Computed values

Task: estimate the r2SCAN meta-GGA result for Ce1 Cs2 La2 O6 (C2/m, #12).
Answer: energy above the convex hull 23 meV atom⁻¹, atomisation energy per atom 5.78 eV atom⁻¹ and volumetric mass density 5.26 g/cm3